DFT results

| Compound | Space group | Case | Theory | Remark | Result |
|---|---|---|---|---|---|
| trigonal AgH₆IrPb | P3m1, #156 | - | GGA-PBEsol | - | C44 -0.18 GPa |
| monoclinic B₂H₄Li₂O₈ | P2₁/c, #14 | - | r2SCAN+rVV10 | - | average on-site force constant of Li 67 N/m; average on-site force constant of H 262 N/m; average on-site force constant of B 559 N/m; average on-site force constant of O 411 N/m |
| orthorhombic Ir₃Ni₃Ta₂ | Pmmm, #47 | - | r²SCAN | - | K0 290 GPa |
| tetragonal Rh₈Zn | I4/mmm, #139 | - | r²SCAN | - | CIE L* 90; CIE a* 0.00; color parameter b* 3; chroma (C*ab) 3 |
| tetragonal BrI₅MnRb₂ | I4mm, #107 | - | r2SCAN+rVV10 | - | formation energy per atom -1.35 eV/atom |
| Ir6Zn5Si | Immm | - | r²SCAN | - | formation energy per atom -0.35 eV/atom |
| Ti2Ge | P63/mmc | - | r²SCAN | - | K0 137 GPa |
| triclinic GaLa₈O₂₄Sc₇ | P1̄, #2 | - | HSE06 | - | computed energy gap including spin-orbit interaction 5.95 eV; theoretical density 5.97 g/cm³; energy above the lowest-energy combination of other phases 10 meV per atom |
| cubic Laves phase Co₂Nb | - | - | PBEsol+DMFT | - | largest long-lived d-shell local moment in the paramagnetic state 0.258 μ_B; largest unscreened (instantaneous) d-shell local moment 1.756 μ_B; quasiparticle mass renormalization 1.401 |
| monoclinic fluorine | C2/m, #12 | 3 GPa | r2SCAN+D3(BJ) | - | lowest optical-branch frequency at the BZ center (negative for an imaginary mode) 121.6 1/cm |
| ScTi2Sb | Cmcm | - | r²SCAN | - | principal EFG component Vzz at the Sc site -1.63 ×10²¹ V/m²; (Vxx − Vyy)/Vzz at the Sc site 0.01; unsigned quadrupole coupling constant (QCC) of Sc 8.66 MHz; highest pure quadrupole resonance frequency of scandium 1.86 MHz; principal EFG component Vzz at the Sb site 3.80 ×10²¹ V/m²; (Vxx − Vyy)/Vzz at the Sb site 0.03 |
| orthorhombic La₃PSe₂ | Immm, #71 | - | r2SCAN+rVV10 | - | La 5d PDOS at EF (states/eV/La atom) 0.63; La 4f PDOS at EF (states/eV/La atom) 0.12; P 3p PDOS at EF (states/eV/P atom) 0.064; Se 4p PDOS at EF (states/eV/Se atom) 0.053 |
| tetragonal GaNi₂Pt | I4̄m2, #119 | - | r²SCAN | - | theoretical density 12.67 g/cm³; energy above the lowest-energy combination of other phases 30 meV per atom; cohesive energy (E_coh) 4.82 eV/atom; Fermi-level density of states 1.18 per eV per atom |
| monoclinic C₁₀H₄Br₂N₄S₄ | P2₁/c, #14 | - | TM | - | direction-averaged hole mass mh (harmonic mean) 1.206 mₑ |
| amorphous Si30Te50Se20 | - | - | r2SCAN+rVV10 | a learned potential made the glass; this method failed its lab check; its conductivities tend to be low | κAF(300 K) 0.120 W/(m·K); heat diffusivity at room temperature 0.109 mm²/s |
| tetragonal Ca₂F₆Mn | P4₂/mnm, #136 | - | r2SCAN+U shifted to the HSE06 gap | - | lowest photon energy with direct absorption coefficient α_dir ≥ 1 μm⁻¹ 7.73 eV; computed absorption onset energy minus bandgap 2.32 eV; lowest photon energy with direct absorption coefficient α_dir ≥ 10 μm⁻¹ 9.07 eV; direct absorption coefficient at 589 nm 0.00 per μm; η_max of an ideal 0.5 μm thick solar cell (direct transitions only) 0.0 % |
| rhombohedral CsO₃RbSn₂ | R3̄m, #166 | - | MS2 | doubtful: it includes the strain energy of another functional's geometry | formation energy per atom -1.46 eV/atom |
| tetragonal BNiRh₂Y | P4/mmm, #123 | uniaxially strained by -2% along [100] | r2SCAN-L | - | mean atomic volume 14.0 A^3/atom |
| rhombohedral GeNi₂O₆Pb | R3, #146 | - | r2SCAN+U | - | principal EFG component Vzz at the Pb site 15.1 ×10²¹ V/m²; (Vxx − Vyy)/Vzz at the Pb site 0.00; principal EFG component Vzz at the Ge site 2.41 ×10²¹ V/m²; (Vxx − Vyy)/Vzz at the Ge site 0.00; unsigned quadrupole coupling constant (QCC) of Ge 11.4 MHz; highest pure quadrupole resonance frequency of germanium 1.90 MHz |
| Li4TeO5 | P-1 | (-121) surface, ending in 0.5 O (out of Li4TeO5) over Li4TeO4.5 (out of Li4TeO5) and Li4TeO5, from the bulk band edges | r²SCAN | - | surface electron affinity χ 3.90 eV |
| CdI2-type cobalt(II) bromide | - | absolute temperature 300 K | r2SCAN+U+rVV10 | - | median speed of heat-carrying phonons along the highest-κ direction 1.8 km s⁻¹; median lifetime of heat-carrying phonons along the direction of highest thermal conductivity 5.3 ps |
| (110) cubic CRh₃Y surface | Pm3̄m, #221 | outermost layer half a plane of Rh, subsurface YRhC | r²SCAN | - | outward shift δz of outer Rh atoms with respect to mid-slab -0.22 Å |
| stannite Ag₂CdS₄Sn | - | substitutional strontium impurity at the silver site (Sr_{Ag}), in the growth environment that most promotes this defect | r2SCAN+rVV10 with HSE06 band edges | - | E_f(q = +1, EF = E_VBM) 0.43 eV; E_f(q = 0, EF = E_VBM) 1.72 eV; E_f(q = -1, EF = E_VBM) 3.40 eV |
| Nb5P4 | I4/m | - | r²SCAN | - | formation energy per atom -0.87 eV/atom |
| (0001) rhombohedral Al₁₃Fe₃ surface | R3c, #161 | NSP calculation | r²SCAN | - | surface energy per unit area 1.53 J/m² |
| trigonal Cu₂Eu₃P₄Zn₂ | P3̄m1, #164 | - | r²SCAN | - | shear elastic modulus 51.6 GPa; elastic modulus 126 GPa; Poisson's ratio (μ) 0.22; theoretical density 6.48 g/cm³; bulk modulus 75.3 GPa; universal anisotropy index A^U 0.22 |
| ferroelectric orthorhombic zirconia(100) covered by YbHg(100) | - | - | r2SCAN+rVV10 | this method failed a lab check: work of separation | work of separation W_sep 2.44 J/m² |
| trigonal BiO₈ScV₂ | P3̄m1, #164 | - | r²SCAN | - | K0 106 GPa |
| orthorhombic Ba₂GaH₂LiP₂SSr | Pmm2, #25 | gap: HSE06, wavelength: 248, period: 100, width: 30, height: 150 | r2SCAN with the gap of HSE06, with independent particles | - | 248 nm refractive index (RI) of the film 2.66; film k at 248 nm 1.78 |
| (0001) trigonal O₆RuSrTa surface | P312, #149 | outermost layer half a plane of Sr, subsurface 3 O, from the bulk band edges | HSE06 | - | surface ionization potential 5.16 eV |
| CaTiAs | P4/nmm | - | r²SCAN | - | avg. Bader charge (Ca) 1.32 e; avg. Bader charge (Ti) 0.71 e; avg. Bader charge (As) -2.03 e |
| monoclinic Li₄O₆OsSc | C2, #5 | - | r²SCAN | - | average Bader volume per Li atom 3.0 Å^3; average Bader volume per Sc atom 8.0 Å^3; average Bader volume per Os atom 10.7 Å^3; average Bader volume per O atom 13.7 Å^3 |